Calculated properties

| crystal | symmetry | method | remark | result |
|---|---|---|---|---|
| Co2InTa | P4/mmm | DFT-PBEsol | another spin order may be lower | magnetic moment 1.22 μB/formula unit |
| VRuO3 | P-1 | DFT-PBEsol | another spin order may be lower | net magnetic moment 0.95 μB per formula unit |